Computed values

| crystal | space group | theory | result |
|---|---|---|---|
| monoclinic Ru₂Y₂Ge | C2/c | r²SCAN | elastic stiffness constant C11 180 GPa; elastic stiffness constant C12 87.5 GPa; elastic stiffness constant C13 106 GPa; elastic stiffness constant C22 150 GPa; elastic stiffness constant C23 84.4 GPa; elastic stiffness constant C33 168 GPa |
| SrY2Al9 | R-3m | r²SCAN | elastic stiffness constant C11 136 GPa; elastic stiffness constant C12 38.4 GPa; elastic stiffness constant C13 42.7 GPa; elastic stiffness constant C33 152 GPa; elastic stiffness constant C44 33.2 GPa; elastic stiffness constant C14 -10.3 GPa |